- LuCo3B2 (space group P6/mmm): revPBE cell volume V 64.92 Å³, number of formula units Z 1
- Zn2SnGePAs3 (space group P1): MACE-MPA-0 (machine-learned potential) cell volume V 192.6 Å³, number of formula units Z 1, volume per atom 24.07 Å³
- Co3Ga (space group Pm-3m): r²SCAN cell volume V (Z = 1) 46.40 Å³
- NaSr5Mn6O18 (space group Cmc2_1): r²SCAN cell volume V (Z = 4) 1376 Å³, volume per atom 11.47 Å³
- Sc8In2AlGa (space group Imm2): PET-MAD-S 1.6 (machine-learned potential) cell volume V 527.6 Å³, number of formula units Z 2, volume per atom 21.98 Å³
- V6MnCo (space group Cmmm): HSE06 cell volume V 577.4 Å³, number of formula units Z 6, volume per atom 12.03 Å³
- GeSi4C5 (space group Cm): PET-OMat-S (machine-learned potential) cell volume V 216.0 Å³, number of formula units Z 2
- Au3Ag (space group Pmm2): EAM (force field) cell volume V 67.56 Å³, number of formula units Z 1